First-principles data

- Mg2HgZnSe4 [I-42m], Zn vacancy: r2SCAN+rVV10 with HSE06 band edges (remark: further charges may be stable) E(2+/0) - E_VBM 0.51 eV, E_CBM - E(2+/0) 1.62 eV, E(1−/2−) - E_VBM 1.14 eV, E_CBM - E(1−/2−) 0.99 eV
- CuCdAlSe3 [Cm]: HSE06 hybrid DFT cell volume per atom 24 Å³/atom
- CsZnCoH6 [P312]: HSE06+BSE optical gap (lowest bright exciton) 2.767 eV
- Ge21Te52Se27 glass: r2SCAN meta-GGA (remark: a learned potential made the glass) static relative permittivity εr 21.694
- ScCl [R-3m]: r2SCAN meta-GGA mean local plus induced spin moment per Sc atom 0.83 μ_B
- Sr3Ge2B6O16 [P-1], temperature: 600 K: r2SCAN meta-GGA phonon frequency below which 50% of the heat is carried 62 cm⁻¹, phonon frequency below which 90% of the heat is carried 261 cm⁻¹
- Ca3In3Ga [C2/m]: r2SCAN meta-GGA plasma frequency ωp 3.15 eV, root mean square (RMS) electron velocity on the Fermi surface 4.94 ×10⁵ m/s, λ × ρ0 27.3 ×10⁻¹⁶ Ω m², min. plasma freq. 1.66 eV, largest principal plasma frequency 4.77 eV, resistivity × MFP along the best axis 12.9 ×10⁻¹⁶ Ω m²
- ZrIr2In7 [I4/mmm]: r2SCAN meta-GGA ε2 at 3 eV excluding the intraband (Drude) term 14, ε2 at 5 eV excluding the intraband (Drude) term 9.0
- diarsenic triselenide [C2/m], germanium-on-arsenic substitution, Wyckoff 4i, at 0.3 0 0.86 in direct coordinates: DD-RSH-CAM zero-phonon line for hole capture in charge state -1 0.51 eV, lattice reorganization energy λ (h⁺ capture, initial q = -1) 0.23 eV, average phonon energy ⟨ħω⟩ for hole trapping at a defect of charge -1 18 meV, Huang–Rhys factor S (lower bound, hole capture, q = -1) 12.7, classical barrier for nonradiative hole capture in charge state -1 0.09 eV, vertical emission energy for radiative hole capture by the -1 state 0.28 eV
- Y2CoVN4 [C2/m]: r2SCAN meta-GGA magnetic moment per atom 0.1 μ_B/atom
- Cu2MoBr6, 2D sheet: HISS (remark: doubtful) calculated widest gap in the density of states around EF 1.275 eV
- Ca2CeS4 [Pbam]: r2SCAN meta-GGA principal component of the electric field gradient at the calcium site 1.61 ×10²¹ V/m², (Vxx − Vyy)/Vzz at the Ca site 0.60, magnitude of the Ca quadrupole coupling constant 1.59 MHz, highest zero-field quadrupole resonance frequency of the Ca nuclei 0.327 MHz, principal component of the electric field gradient at the cerium site 8.93 ×10²¹ V/m², (Vxx − Vyy)/Vzz at the Ce site 0.49
- SrTi2H6 [P2_1/m]: r2SCAN meta-GGA maximum local magnetic moment 0.35 μ_B, saturation magnetic polarisation Js 0.00 T, absolute spin polarisation at the Fermi level 0.00 %
- disodium selenate [Fddd]: r2SCAN meta-GGA principal component of the electric field gradient at the sodium site -1.32 ×10²¹ V/m², (Vxx − Vyy)/Vzz at the Na site 0.57, magnitude of the Na quadrupole coupling constant 3.32 MHz, highest zero-field quadrupole resonance frequency of the Na nuclei 1.75 MHz, principal component of the electric field gradient at the selenium site 1.01 ×10²¹ V/m², (Vxx − Vyy)/Vzz at the Se site 0.40
- RbAg2IBr2 [P2_1/m]: r2SCAN+rVV10 hull distance 14 meV atom⁻¹, E_coh 2.82 eV per atom, density 5.08 g/cm^3, E_form (SOC) -0.883 eV per atom
- Mg38TeSe31S6 [P-6]: r2SCAN meta-GGA formation energy -1.5 eV per atom
- ν-dysprosium orthoborate: HSE06 hybrid DFT (remark: 4f levels left out) calculated smallest direct band-gap energy Eg,dir 7.27 eV, calculated energy gap including spin-orbit interaction 7.25 eV
- Sb27Ge5Te56S12 glass: r2SCAN+rVV10 (remark: a learned potential made the glass) density 5.481 g/cm^3, Young's modulus (Y) 20.070 GPa, average atomic coordination 2.500, average bond distance 2.771 Å, energy of formation ΔEf -0.017 eV per atom
- YCu3(OH)6Cl3 [P-3m1]: r2SCAN+U Curie-Weiss temperature θCW -39 K
- BaPtZn2Sn [I4mm]: r2SCAN meta-GGA rigidity modulus 23.0 GPa, Young's modulus (Y) 62.1 GPa, Poisson's ratio ν 0.35, density 8.32 g/cm^3, bulk modulus 67.7 GPa, universal anisotropic index 0.98
- Ga2In2Te5Se [Cm]: PET-OMat-S+D3(BJ) (machine-learned potential) lowest optical-branch frequency at the BZ center (negative for an imaginary mode) 23.27 cm⁻¹
- SmY2Ta3O12 [P2/c]: r2SCAN meta-GGA formation energy -3.6 eV per atom
- TiOsTl2 [F-43m]: SevenNet-l3i5 (machine-learned potential) lowest optical-branch frequency at the BZ center (negative for an imaginary mode) -44.49 cm⁻¹
- Co2Sb2O5 [C2/m]: r2SCAN+U+rVV10 maximum local magnetic moment 2.50 μ_B, saturation magnetic polarisation Js 0.00 T, energy advantage of parallel spin alignment over the best alternative arrangement -25 meV per magnetic atom
- LaYMg2 [P4/mmm]: r2SCAN meta-GGA wavelength of the reflectance dip 480 nm, dip reflectivity R_dip 50 %
- ScFeSi [P-62m]: OFR2 optical reflectivity at a wavelength of 589 nm 52.36 %, refractive index at a wavelength of 589 nm 4.117, Im(ñ) at 589 nm 2.895, refractive index at a wavelength of 193 nm 1.690, Im(ñ) at 193 nm 2.149
- ZrCuAgAl [F-43m]: r2SCAN meta-GGA ε2 at 0.5 eV excluding the intraband (Drude) term 0.97, ε2 at 0.75 eV excluding the intraband (Drude) term 5.0, ε2 at 1 eV excluding the intraband (Drude) term 11, ε2 at 1.25 eV excluding the intraband (Drude) term 16, ε2 at 1.5 eV excluding the intraband (Drude) term 20, ε2 at 2 eV excluding the intraband (Drude) term 14
- LaCoZn2 [Cmcm], (001) surface plane, Zn termination above LaCo: r2SCAN meta-GGA mean tensile surface stress (τ11 + τ22)/2 0.7 N/m
- wurtzite aluminium nitride, defect pair of a scandium-on-aluminum substitution and a carbon-on-nitrogen substitution: HSE06 hybrid DFT E(3+/0) - E_VBM 0.50 eV, E_CBM - E(3+/0) 5.10 eV, E(0/1−) - E_VBM 2.18 eV, E_CBM - E(0/1−) 3.42 eV
- La6Ti3S14 [P3], (10-10) surface plane, S termination above S, La, TiS and S, from the bulk band edges: HSE06 hybrid DFT valence band maximum below the vacuum level 4.7 eV
- ScSBr [Pmmn]: r2SCAN+rVV10 shifted to the HSE06 gap index of refraction for a-polarized light (589 nm) 2.45, RI at 589 nm (along b) 2.51, refractive index along the c axis at 589 nm 2.29
- NbSiC2 [Pmc2_1]: r2SCAN meta-GGA calculated bandgap 0.0 eV